Simulation summary

r²SCAN+D4 gives Ga$_{5}$PAsSb$_{3}$ (R3m, No. 160) a volume of 25.5 Å³/atom.

r²SCAN gives TcThRbN$_{4}$ (P2$_{1}$/m, No. 11) a r2SCAN gap without the coupling of 2.35 eV.

PET-OMat-S (machine-learned potential) predicts that Pt$_{4}$Nb$_{3}$TaSi$_{4}$ (Pm, No. 6) has a volume of 15.4 Å³/atom.

r²SCAN gives PrZr₂F₁₁ (Ibam, no. 72) (T = 300 K) a lattice thermal conductivity within one 100 nm grain (a) of 1.4 W/(m K), a lattice thermal conductivity within one 100 nm grain (b) of 1.3 W/(m K) and a lattice thermal conductivity within one 100 nm grain (c) of 0.77 W/(m K).

r²SCAN gives Ga$_{4}$PtRh (P4/mmm, No. 123) a states at the Fermi level of 0.39 per eV per atom.

r²SCAN predicts that La$_{6}$AsO$_{12}$ (R$\bar{3}$, No. 148) has a states at the Fermi level per eV per atom of its element (La 5d) of 0.039, a states at the Fermi level per eV per atom of its element (La 4f) of 0.038, a states at the Fermi level per eV per atom of its element (As 4s) of 0.00, a states at the Fermi level per eV per atom of its element (As 4p) of 0.001 and a states at the Fermi level per eV per atom of its element (O 2p) of 0.70.

DFT-LDA gives GaTlCu$_{2}$Se$_{4}$ (I$\bar{4}$, No. 82) a theoretical band gap of 0.00 eV.

r²SCAN+rVV10 predicts that La$_{6}$Ge$_{2}$PN (P2$_{1}$/c, No. 14) has a magnetisation of 0.16 T and a spin polarisation at Fermi level of 48 %.

r²SCAN+D3(BJ)-ATM predicts that HfS$_{2}$ (P2$_{1}$/c, No. 14) has a volume of 19.9 Å³/atom.

r²SCAN+rVV10 predicts that Fm-3m HoS(100) on Pnma LaInO3(100) (remark: this method failed a lab check: work of separation) has a work of separation of 1.83 J/m².

r²SCAN predicts that SrGe7P12 (R-3) has a mean electron mass of 0.79 m_e.

r²SCAN+rVV10 predicts that SnAs$_{2}$Po$_{4}$ (R$\bar{3}$m, No. 166) has a plasmonic quality −ε1/ε2 at 633 nm of 1.7, a sunlight absorbed by an opaque piece of 16 %, a daylight through a 10 nm film of 14 %, a width of hyperbolic range of 0.00 eV and a mean interband ε2 from 800 to 2500 nm of 134.

rVV10 predicts that neutral V$_{\mathrm{Cr}}$ in Cr$_{2}$NbSe$_{6}$ (C2/m, No. 12) (27-site supercell, all Δμ = 0 relative to the elemental phases) has a defect formation energy of 2.75 eV.

r²SCAN+rVV10 gives UPCl10 (P-1) a mean Bader charge (U) of 2.50 e, a mean Bader charge (P) of 3.00 e and a mean Bader charge (Cl) of -0.55 e.

r²SCAN gives Li4SeO5 (C2/c) (at 300 K) a cubic forces at classical thermal displacements percent of harmonic of 16, a four phonon percent of heat carrying phonons scattering of 7 and a tunnelling percent of conductivity of 6.

PBEsol0 gives Hg$_{6}$CdS$_{7}$ (R3m, No. 160) a theoretical smallest direct gap of 1.060 eV.

r²SCAN gives AlZn$_{6}$CuSr$_{2}$ (R$\bar{3}$m, No. 166) a states at the Fermi level per eV per atom of its element (Sr 4d) of 0.82, a states at the Fermi level per eV per atom of its element (Cu 3d) of 0.077, a states at the Fermi level per eV per atom of its element (Zn 3d) of 0.010 and a states at the Fermi level per eV per atom of its element (Al 3p) of 0.54.

r²SCAN+rVV10 gives a self-trapped hole in InAsSe$_{3}$ (Cmc2$_{1}$, No. 36) (remark: no self-trapped carrier was found) a trapping energy of 0.00 eV.

r²SCAN+rVV10 gives Tc$_{2}$HgLaO$_{8}$ (P$\bar{3}$m1, No. 164) an electrons per atom (filled shells, La 5d) of 1.1, a band centre from the Fermi level (filled shells, La 5d) of -5.75 eV, an electrons per atom (filled shells, La 4f) of 0.2, a band centre from the Fermi level (filled shells, La 4f) of -5.03 eV, an electrons per atom (filled shells, Hg 5d) of 10 and a band centre from the Fermi level (filled shells, Hg 5d) of -6.01 eV.

HSE gives C$_{17}$H$_{14}$AgClN$_{2}$O$_{5}$ (P2$_{1}$/m, No. 11) a theoretical least direct gap of 2.66 eV and a theoretical band gap with spin-orbit coupling of 2.64 eV.

r²SCAN gives La2InCuSi2 (P-6m2) (on the lattice of La2AgCuSi2) a density of states within about 0.2 eV of the Fermi level of 0.671 states/eV per atom, a Drude plasma energy (mean over directions) of 2.805 eV, a Drude plasma energy (in the basal plane) of 3.146 eV, a resistivity times mean free path, ρλ (mean over directions) of 19.51 10⁻¹⁶ Ω m² and a resistivity times mean free path, ρλ (in the basal plane) of 16.29 10⁻¹⁶ Ω m².

r²SCAN+rVV10 predicts that C$_{15}$H$_{21}$BrO (P2$_{1}$, No. 4) has a volume of 8.3 Å³/atom.

r²SCAN+rVV10 with HSE06 band edges predicts that Br$_{\mathrm{Se}}$ in Si$_{2}$Se (Cmcm, No. 63) has a unpaired electrons (charge +1) of 0.00 and a unpaired electrons (charge 0) of 1.

r²SCAN predicts that Pd7SnBi2As2 (I4/mmm) has a plasma frequency of 4.35 eV, a rms Fermi velocity of 6.95 ×10⁵ m/s, a resistivity times mean free path of 19.5 ×10⁻¹⁶ Ω m², a lowest plasma frequency of 1.59 eV, a highest plasma frequency of 5.21 eV and a resistivity times mean free path along best axis of 13.8 ×10⁻¹⁶ Ω m².